Computed values

| Crystal | Space group | Functional | Remark | K/μ | v_l [km/s] | Transverse acoustic velocity [km/s] | Average speed of sound [km/s] | Debye temperature [K] | κ_L,min [W m⁻¹ K⁻¹] |
|---|---|---|---|---|---|---|---|---|---|
| SrCu(TeO3)2 | C2/c | r²SCAN | - | 2.17 | 3.95 | 2.11 | 2.36 | 276 | 0.70 |
| PdPt₆Cu | Fm3̄m, #225 | r²SCAN | metallic, and in good metals electrons carry most of the heat | 3.27 | 4.33 | 2.02 | 2.27 | 275 | 0.77 |
| Ba₂Sr₇ | P3̄m1, #164 | r²SCAN | metallic, and in good metals electrons carry most of the heat | 1.72 | 2.72 | 1.56 | 1.73 | 133 | 0.22 |
| Sc₃Se | Pnma, #62 | r²SCAN | metallic, and in good metals electrons carry most of the heat | 1.52 | 5.59 | 3.31 | 3.66 | 390 | 0.87 |
| Ti₅O | C2/c, #15 | r²SCAN | metallic, and in good metals electrons carry most of the heat | 4.18 | 6.33 | 2.70 | 3.05 | 369 | 1.1 |
| Ag2AlBSe4 | I-4 | r²SCAN | - | 3.79 | 4.11 | 1.82 | 2.05 | 218 | 0.55 |
| TiSbS₄ | C2/m, #12 | r2SCAN+rVV10 | metallic, and in good metals electrons carry most of the heat | 1.52 | 4.28 | 2.54 | 2.81 | 300 | 0.67 |
| NaB₁₅ | I2₁2₁2₁, #24 | r²SCAN | - | 1.01 | 13.6 | 8.90 | 9.76 | 1478 | 4.5 |